Computed values

We ran SevenNet-l3i5 (machine-learned potential) on PtAgCu (space group P3m1) and found that its softest optical mode frequency at q = 0 (negative if unstable) is 57.00 1/cm.
When GaScIn2N4 (space group Cm) (+1% biaxial strain in the (100) plane) is calculated with MACE-MPA-0 (machine-learned potential), the softest optical mode frequency at q = 0 (negative if unstable) is 56.62 1/cm.
When BaCaAsF (space group P4/nmm) is calculated with DFT-r2SCAN, the softest optical mode frequency at q = 0 (negative if unstable) is 40.22 1/cm.
When elemental sulfur (space group P3221) is calculated with HSE06+D3, the softest optical mode frequency at q = 0 (negative if unstable) is 18.28 1/cm.
We ran DFT-PBEsol on Tl2HgSiSe4 (space group I-42m) (+3% biaxial strain in the (100) plane) and found that its softest optical mode frequency at q = 0 (negative if unstable) is 21.11 1/cm.
We ran PET-OMat-S (machine-learned potential) on dinickel germanide (space group P63/mmc) (-1% biaxial strain in the (11-20) plane) and found that its softest optical mode frequency at q = 0 (negative if unstable) is 85.66 1/cm.
We ran DFT-HSE06 on alpha-germanium(II) telluride and found that its softest optical mode frequency at q = 0 (negative if unstable) is 107.1 1/cm.
We ran PET-OMat-S+D3(BJ) (machine-learned potential) on Mn2CoAl (space group F-43m) (+1.5% biaxial strain in the (110) plane) and found that its softest optical mode frequency at q = 0 (negative if unstable) is 228.2 1/cm.
We ran SevenNet-0 (machine-learned potential) on Hf2TaSi6 (space group C222) and found that its softest optical mode frequency at q = 0 (negative if unstable) is 78.32 1/cm.
When TaNb2S2Se4 (space group P3m1) is calculated with r2SCAN+rVV10, the softest optical mode frequency at q = 0 (negative if unstable) is 21.39 1/cm.
We ran DFT-r2SCAN on Be2HgZnS4 (space group P3m1) and found that its softest optical mode frequency at q = 0 (negative if unstable) is 30.61 1/cm, its direction-averaged lattice contribution to the thermal conductivity at 300 K is 3.909 W/(m·K), its lattice thermal conductivity κ⊥ (normal to c) at 300 K is 5.481 W/(m·K), its lattice contribution to the c-axis thermal conductivity at 300 K is 0.765 W/(m·K) and its κl,avg (300 K, no isotope scattering) is 4.015 W/(m·K).
When NaAgYInI6 (space group R3) is calculated with PET-MAD-S 1.6 (machine-learned potential), the softest optical mode frequency at q = 0 (negative if unstable) is 30.25 1/cm.